Simulation summary

Q: What does r²SCAN give for Sc₄CS₂ (space group No. 65)?
A: The Sc 3d PDOS at EF (states/eV/Sc atom) is 0.67, the C 2p PDOS at EF (states/eV/C atom) is 0.053 and the S 3p PDOS at EF (states/eV/S atom) is 0.043.

Task: estimate the HSE06 result for Na3Pa2TiSe6 (space group C2/m).
Answer: theoretical Eg 0.00 eV

Q: What does PBEsol give for fcc Au (under uniaxial strain of +3% in the [110] direction, other dimensions fixed)?
A: The resistivity ρ at 300 K is 2.9 μΩ cm.
As measured, unstrained Au (fcc, Fm-3m) has a resistivity of 2.22 μΩ cm.

Task: estimate the SevenNet-0 (machine-learned potential) result for VMo₄Si₁₀ (space group No. 139).
Answer: Hill-averaged shear modulus GH 57.87 GPa, Young's modulus (Voigt–Reuss–Hill average) 158.0 GPa, C11 263.5 GPa, C12 144.8 GPa, C13 143.9 GPa and C33 398.0 GPa

Task: estimate the r²SCAN result for V12RuSi3 (space group Pmmm).
Answer: ε2^inter(0.5 eV) 128, ε2^inter(0.75 eV) 78, ε2^inter(1 eV) 60, ε2^inter(1.25 eV) 55, ε2^inter(1.5 eV) 47 and ε2^inter(2 eV) 29

Q: What does r²SCAN give for Cu6NbVSe8 (space group P-42m)?
A: The modulus of rigidity (G) is 24.3 GPa, the Young's modulus is 60.4 GPa, the transverse contraction ratio is 0.24, the mass density is 5.41 g cm⁻³, the modulus of hydrostatic compression is 39.0 GPa and the elastic anisotropy (universal index) is 0.23.

Q: What does r2SCAN+rVV10 and PBEsol give for CsGdHgSe₃ (space group No. 63)?
A: The electronic contribution to the dielectric constant is 6.51, the ionic dielectric constant is 6.82, the index of refraction is 2.55, the birefringence Δn is 0.530, the below-bandgap Fresnel reflectance is 0.191 and the electronic polarisability is 29.0 Å³ per formula unit.

Task: estimate the r²SCAN result for Y2Rh4IrB4 (space group Fmmm) (remark: metallic, and in good metals electrons carry most of the heat).
Answer: B/G ratio 2.08, vl 6.12 km/s, shear sound velocity 3.31 km/s, mean sound velocity vm 3.70 km/s, Debye temperature TD 462 K and κL,min 1.2 W/m-K